Computed values

ScTaFeGe2 (C2/m) by HSE03 => unit cell volume (20 atoms) 312.5 Å³, volume per atom 15.63 Å³
SrZnOSe (Pnma) by r2SCAN => unit cell volume (Z = 4) 336.3 Å³
RbInTe2 (I4/mcm) by r2SCAN => conventional cell volume (16 atoms) 599.2 Å³, volume per atom 37.45 Å³
In5SnSb3Te (P1) by r2SCAN => volume of the conventional unit cell 357.6 Å³, number of formula units Z 1